| Compound | Space group | Theory | Result |
|---|---|---|---|
| HfZr2O6 | Pca2_1, No. 29 | r²SCAN | volume of the unit cell (36 atoms) 406.8 Å³ |
| Cs3TlF4 | R3m, No. 160 | HSE | volume of the unit cell (hexagonal axes, Z = 3) 656.7 Å³; volume per atom 27.36 Å³ |